DFT results

With GGA-PBEsol, we obtain for CuAgHgSiS4 in I-4 a cell volume (Z = 2) of 322.1 Å³.
Calculations on BaP<sub>10</sub>Si<sub>7</sub> in P1 with PET-OMat-S (machine-learned potential) yield a cell volume of 374.1 Å³ and a number of atoms in the cell of 18.
Calculations on Ba<sub>2</sub>CuPt<sub>3</sub> in R-3m with SevenNet-0 (machine-learned potential) yield a cell volume (hexagonal axes, 18 atoms) of 388.4 Å³.
With PET-OMat-S (machine-learned potential), we obtain for Ti2Pt8Zn3InGa2 in I4/mmm a cell volume of 495.4 Å³ and a number of atoms in the cell of 32.
With r²SCAN, we obtain for CaIn<sub>4</sub>Sb<sub>2</sub> in R-3m a cell volume (hexagonal axes) of 587.9 Å³, a number of formula units Z of 3 and a volume per atom of 27.99 Å³.
Calculations on Hf<sub>4</sub>NiPd in P4/nbm with GGA-PBE yield a cell volume (12 atoms) of 227.3 Å³.
Calculations on BaTeO4 in I41/a with r²SCAN yield a cell volume (Z = 4) of 409.0 Å³.
Calculations on Cu<sub>2</sub>Y<sub>3</sub> in Cmmm with r²SCAN yield a cell volume of 241.8 Å³, a number of atoms in the cell of 10 and a volume per atom of 24.18 Å³.
Calculations on Ge<sub>3</sub>La<sub>2</sub>Pd<sub>4</sub>Sn in P-4m2 with r²SCAN yield a cell volume of 202.7 Å³ and a number of formula units Z of 1.
Calculations on Au<sub>2</sub>In<sub>3</sub>Sn in P-4m2 with r2SCAN-L yield a cell volume of 149.0 Å³ and a number of formula units Z of 1.
Calculations on cubic Ni$_{4}$ErAs$_{12}$ in Im$\bar{3}$ with GGA-PBE yield a cell volume (34 atoms) of 610.6 Å³.
Calculations on ZnCo3C in Pm-3m with GGA-PBE yield a cell volume (Z = 1) of 51.72 Å³.
Calculations on Sb2Se3 in C2/m with rev-vdW-DF2 yield a cell volume of 270.6 Å³ and a number of formula units Z of 2.
With r2SCAN+rVV10, we obtain for GeLa<sub>2</sub>S<sub>5</sub> in P2<sub>1</sub>/c a cell volume (32 atoms) of 818.9 Å³.
Calculations on Ba<sub>5</sub>Pd<sub>4</sub>S<sub>2</sub> in Immm with GGA-PBEsol yield a cell volume (Z = 2) of 641.7 Å³.
Calculations on Hg<sub>3</sub>MgTe<sub>4</sub> in I-42m with GGA-PBEsol yield a cell volume (16 atoms) of 548.8 Å³.